PbBr₂ (R-3m, #166) was studied in rev-vdW-DF2, where its conventional cell volume (hexagonal axes) equals 322.5 Å³, its number of formula units Z equals 3 and its volume per atom equals 35.84 Å³.
CaZr(SO₄)₃ (R3c, #161) was studied in r2SCAN meta-GGA, where its conventional cell volume (hexagonal axes, Z = 6) equals 1654 Å³.
CaB₂Te₄ (Cccm, #66) was studied in r²SCAN+rVV10, where its conventional cell volume equals 737.5 Å³ and its number of formula units Z equals 4.
YVO4 (I41/amd) was studied in PET-OMAD-S (machine-learned potential), where its conventional cell volume equals 315.2 Å³ and its number of formula units Z equals 4.
Within r2SCAN meta-GGA, Au8SF6 (R-3) is found to have a conventional cell volume (hexagonal axes, 45 atoms) of 729.8 Å³ and a volume per atom of 16.22 Å³.
LiLa2RuO6 (P21/c) was studied in MACE-MPA-0 (machine-learned potential) (remark: not the ground state), where its conventional cell volume equals 252.1 Å³, its number of formula units Z equals 2 and its volume per atom equals 12.60 Å³.
Within WC, WPtAgAl (F-43m) is found to have a conventional cell volume (Z = 4) of 245.3 Å³.
Within DFT (PBEsol), Rh₂Cu (I4/mmm, #139) is found to have a conventional cell volume (Z = 2) of 77.60 Å³.